Calculated properties

Crystal; Space group; Method; Result
Ga2C; P63/mmc; HISS; "unit-cell volume 80.30 Å³; number of atoms in the cell 6"
Ni3(BO3)2; Pnnm; PBE+U; "unit-cell volume (22 atoms) 209.9 Å³; volume per atom 9.540 Å³"
AsNi8Sn4Te7; No. 186; DFT-r2SCAN; "unit-cell volume 838.4 Å³; number of formula units Z 2; volume per atom 20.96 Å³"
Ge2HfO8Ti; No. 119; DFT-r2SCAN; unit-cell volume (24 atoms) 265.4 Å³
ScGa3O6; Cm; DFT-PBEsol; "unit-cell volume 211.2 Å³; number of atoms in the cell 20; volume per atom 10.56 Å³"
K2Li2Se4Ti; No. 21; DFT-HSE06; "unit-cell volume (18 atoms) 495.0 Å³; volume per atom 27.50 Å³"
PdTi2V3; No. 166; DFT-PBEsol; "unit-cell volume (hexagonal axes) 262.5 Å³; number of formula units Z 3; volume per atom 14.58 Å³"
MgS4TeZn4; No. 44; DFT-r2SCAN; "unit-cell volume (20 atoms) 437.0 Å³; volume per atom 21.85 Å³"
CaO6SrZr2; No. 123; rigid-ion Morse (force field); "unit-cell volume 142.1 Å³; number of formula units Z 1"
B2 RuV; -; DFT (LDA); "unit-cell volume 25.89 Å³; number of atoms in the cell 2"
BiCsO2; No. 15; DFT-r2SCAN; "unit-cell volume 393.0 Å³; number of atoms in the cell 16"
spinel MgRh2O4; Fd-3m; r²SCAN+rVV10; "unit-cell volume 619.4 Å³; number of atoms in the cell 56"
MgSe (magnesium selenide); No. 156; AM05; unit-cell volume (Z = 6) 323.9 Å³
ZrSiO4 (zirconium silicate); No. 22; DFT-PBEsol; unit-cell volume (Z = 8) 911.9 Å³
KF (potassium fluoride); No. 225; r²SCAN+D3; "unit-cell volume 147.5 Å³; number of atoms in the cell 8; volume per atom 18.44 Å³"
bcc silver; -; PW91; "unit-cell volume (2 atoms) 36.11 Å³; volume per atom 18.05 Å³"
Nb3TaW4; No. 65; DFT-r2SCAN; "unit-cell volume 269.5 Å³; number of formula units Z 2"
Mo2Si; No. 139; r²SCAN-L; unit-cell volume (Z = 2) 87.40 Å³
Ce2HfO6Yb; No. 14; r²SCAN+U; "unit-cell volume 286.2 Å³; number of atoms in the cell 20"
Cl2NbS2; No. 12; optB86b-vdW; unit-cell volume (Z = 4) 431.6 Å³
Au6Cl2STe; No. 5; DFT-PBE; unit-cell volume (20 atoms) 478.1 Å³
ZnIn2P2I2; R3m; DFT (LDA); "unit-cell volume (hexagonal axes) 1205 Å³; number of formula units Z 6"
Cd3MgS2Se2; No. 166; DFT-HSE06; "unit-cell volume (hexagonal axes) 502.9 Å³; number of formula units Z 3"
RhRu7; No. 38; GFN1-xTB (tight binding); unit-cell volume (16 atoms) 225.6 Å³